compound; space group; system; method; remark; result
cubic ScHfPtPd; F-43m, No. 216; neutral scandium vacancy defect, 32 atoms per supercell; HSE; -; electronic density of states near the Fermi level (within about 0.4 eV) 0.517 states/eV per atom
hexagonal YAgO₂; P6₃/mmc, No. 194; at 12 GPa; DFT-LDA; -; mean atomic volume 14.3 A^3/atom
triclinic C₆H₈Ag₂N₄O₆S(1-11); P-1, No. 2; terminated by Ag (out of AgC₂HSO) over HN (out of HNO), O, CN, O (out of HNO), C₂HSO (out of AgC₂HSO) and 2 H, from the bulk band edges; r2SCAN+rVV10; -; E_vac − E_VBM 5.67 eV
ScAu2Zn2Ga2; R-3m; -; r²SCAN; -; ΔHf -0.42 eV per atom
monoclinic Hf₂ZrFeIr₂Al₃; Cm, No. 8; 193Ir Mössbauer spectroscopy; r²SCAN; -; site-averaged isomer shift δIS (rel. to Ir metal) 1.79 mm/s
monoclinic Pd₄CuIn; C2/m, No. 12; -; r²SCAN; -; "imaginary part of the dielectric constant due to interband transitions at 3 eV 9.7; imaginary part of the dielectric constant due to interband transitions at 5 eV 5.2"
tetragonal CsLiBr₂; P4/nmm, No. 129; -; r2SCAN+rVV10; -; "nearest-neighbour Li–Br distance 2.48 Å; nearest-neighbour Cs–Br distance 3.57 Å"
Ba4InI2Br; P2/m; -; r2SCAN+rVV10; -; "Re εr at 633 nm wavelength 1.1; ε2 at 633 nm 4.6"
Ru (0001) bonded to BaSO₄ (001) (baryte structure); -; -; r2SCAN+rVV10 with HSE06 band edges; -; φBn 4.11 eV
rhombohedral Pd₆Au₂BP; R-3, No. 148; -; r²SCAN; -; mean imaginary dielectric constant ε₂ due to interband transitions at wavelengths of 800 to 2500 nm 33
TaNb3Te8; P-6m2; -; r2SCAN+rVV10; -; calculated band gap 0.00 eV
tetragonal Zr₄MnCu₃; P4/mmm, No. 123; -; r²SCAN; -; "imaginary part of the dielectric constant due to interband transitions at 3 eV 12; imaginary part of the dielectric constant due to interband transitions at 5 eV 9.3"
orthorhombic La₂YNi₂; Cmmm, No. 65; -; r²SCAN; -; "single-crystal elastic constant C11 66.0 GPa; single-crystal elastic constant C12 49.2 GPa; single-crystal elastic constant C13 40.7 GPa; single-crystal elastic constant C22 68.6 GPa; single-crystal elastic constant C23 44.9 GPa; single-crystal elastic constant C33 77.7 GPa"
CaIrIn4; Pmma; electrons; r2SCAN + SOC; The undoped crystal's own electrons and holes change the coefficient by 10 μV/K or more up to 10²¹ per cm³ at 300 K, up to 10²¹ at 600 K and up to 10²¹ at 900 K, and the second set's often at heavier doping and lower temperature too. Those values, of which some even have their sign reversed, hang on the overlap, and on giving electrons and holes the same relaxation time. HSE06 gives these bands no gap; "thermopower at 900 K for a doping level of 1e+18 cm⁻³ 3 μV/K; thermopower at 900 K for a doping level of 1e+19 cm⁻³ 3 μV/K; thermopower at 900 K for a doping level of 1e+20 cm⁻³ 3 μV/K; thermopower at 900 K for a doping level of 1e+21 cm⁻³ 7 μV/K"
orthorhombic CaSiN₂; Pbca, No. 61; silicon self-interstitial; r2SCAN with HSE06 band edges; -; emission linewidth at 300 K for hole capture by the -1 charge state 0.57 eV
orthorhombic ScHf₂Co₄Si₄; Immm, No. 71; -; r²SCAN; -; "local magnetic moment on Sc -0.12 μB; local magnetic moment on Co 0.51 μB"